Computed values

monoclinic Y4Ni11In20 [C2/m] by r2SCAN → absorptive part of the interband relative permittivity at 0.5 eV 75, absorptive part of the interband relative permittivity at 0.75 eV 46, absorptive part of the interband relative permittivity at 1 eV 35, absorptive part of the interband relative permittivity at 1.25 eV 26, absorptive part of the interband relative permittivity at 1.5 eV 24, absorptive part of the interband relative permittivity at 2 eV 20